Simulation summary

AlSbSe₃ (space group Cmc2₁, No. 36)
functional: r2SCAN+rVV10
remark: elastically unstable
stiffness coefficient c11: 77.5 GPa
stiffness coefficient c12: 14.6 GPa
stiffness coefficient c13: 24.9 GPa
stiffness coefficient c22: 29.8 GPa
stiffness coefficient c23: 19.8 GPa
stiffness coefficient c33: 61.2 GPa

Ag₄Sc₅Tl (space group P4/mmm, No. 123)
functional: OFR2
V/N: 20.1 Å^3/atom

La2Zr2O7 (space group C2/m), (132) surface
functional: r2SCAN
surface energy σ: 1.01 J/m²

Ca3BiRu4O14 (space group R-3m)
functional: r2SCAN
K/μ: 1.73
longitudinal sound velocity: 7.06 km s⁻¹
sound velocity vT (shear mode): 4.03 km s⁻¹
Debye sound velocity vD: 4.48 km s⁻¹
Debye temperature θD: 582 K
minimum lattice thermal conductivity: 1.6 W m-1 K-1

O₈V₃Zn (space group Iba2, No. 45)
functional: r2SCAN
remark: the magnetic order is undecided
site magnetic moment (max.): 0.66 Bohr magnetons
saturation magnetisation μ_0M_s: 0.08 T
ferromagnetic stabilization energy relative to the lowest competing magnetic order: 0.0 meV per magnetic atom

AsSc₂Sn (space group Cmcm, No. 63)
functional: r2SCAN
4s-projected electron count per As site in the occupied bands: 1.6
DOS-weighted average of E − EF over occupied As 4s states: -10.82 eV
4p-projected electron count per As site in the occupied bands: 4.1
DOS-weighted average of E − EF over occupied As 4p states: -2.74 eV

a-AlBSiOx (Al:B:Si = 58:23:19)
functional: r2SCAN+rVV10
remark: a learned potential made the glass
gravimetric density: 2.653 g/cc
Young's modulus: 95.841 GPa
mean coordination of the cations: 4.073
avg. bond length: 1.699 Å
energy of formation ΔEf: -2.980 eV per atom

hexagonal Ga₂S₃, hole transport
functional: HSE06 + spin-orbit coupling
Seebeck coefficient α for a doping density of 1e+18/cm³ at room temperature: 600 uV/K
Seebeck coefficient α for a doping density of 1e+19/cm³ at room temperature: 403 uV/K
Seebeck coefficient α for a doping density of 1e+20/cm³ at room temperature: 216 uV/K
Seebeck coefficient α for a doping density of 1e+21/cm³ at room temperature: 68 uV/K